Crystal, Symmetry, System, Theory, Remark, Result
trigonal Mn₈Ta₃Ti, P3m1, "neutral manganese vacancy (site 4 of 4), 36-atom cell, from the pure elements", r²SCAN, doubtful: the cell isn't fully relaxed, defect formation energy 2.12 eV
rhombohedral InIrMg₂O₆, R3, -, HSE06, -, sizes of the largest moments within atomic spheres (Ir) 0.89 μB; sizes of the largest moments within atomic spheres (O) 0.23 μB
rhombohedral HfO₆Se₂, R3, -, r²SCAN+rVV10 shifted to the HSE06 gap, -, refractive index at long wavelengths 1.86; electronic permittivity 3.45; refractive index at 589 nm 1.89; birefringence at long wavelengths 0.144; birefringence at 589 nm 0.154; Abbe number 38
orthorhombic Cu₂GaS₃(1 0 0), Imm2, -, r²SCAN, "on (100), nearest to Cu and S", barrier to splitting adsorbed H2O in r2SCAN 1.35 eV; barrier to splitting gaseous H2O in r2SCAN 0.76 eV; energy of H2O's fragments side by side in r2SCAN 0.75 eV; transition-state energy for splitting H2O in r2SCAN 0.76 eV